Simulation summary

| Crystal | Symmetry | Method | Result |
|---|---|---|---|
| AlO3Y | Imma | SevenNet-0 (machine-learned potential) | unit cell volume (Z = 4) 208.8 Å³ |
| LiP5 | Amm2 | r2SCAN meta-GGA | unit cell volume (Z = 2) 279.0 Å³ |
| BrCl2I3Y2 | P1 | rVV10 | unit cell volume (8 atoms) 304.8 Å³ |
| wurtzite AlSb | - | PW91 | unit-cell volume (4 atoms) 120.1 Å³ |
| ordered Cd0.5Zn0.5Te | P3m1 | PET-OMAD-S (machine-learned potential) | volume of the unit cell 248.6 Å³; number of atoms in the cell 8; volume per atom 31.07 Å³ |
| PtNi3Al4 | I4/mmm | PET-OMat-S (machine-learned potential) | cell volume V 204.1 Å³; number of formula units Z 2 |
| Ni17O48V12 | C2/m | r2SCAN+U | cell volume V 1657 Å³; number of formula units Z 2; volume per atom 10.76 Å³ |
| B3Ba6S12Sb | P2_1/c | r2SCAN0 | unit cell volume (88 atoms) 2282 Å³ |
| orthorhombic InO4V | - | optB88-vdW | volume of the conventional unit cell 330.2 Å³; number of atoms in the cell 24 |
| Al3GeSr2 | Pmm2 | MS-B86bl | volume of the unit cell 165.0 Å³; number of atoms in the cell 6 |
| EuAl2Ge2 | P-3m1 | r2SCAN meta-GGA | volume of the conventional unit cell 110.7 Å³; number of formula units Z 1 |
| double perovskite Ba2YSbO6 | Fm-3m | HSE06 hybrid DFT | unit-cell volume (Z = 4) 595.8 Å³ |
| Sr5C2Te | Pmm2 | r2SCAN meta-GGA | cell volume V (80 atoms) 3036 Å³; volume per atom 37.95 Å³ |
| Li2Mg | Cmcm | r2SCAN+D3(BJ) | unit cell volume 238.9 Å³; number of formula units Z 4 |
| CeClO3Ti | C2/m | r2SCAN+U | volume of the unit cell (Z = 4) 391.0 Å³ |
| Al3CoCu2LiNbSc | Pm | HSE06 hybrid DFT | unit-cell volume (Z = 1) 136.4 Å³ |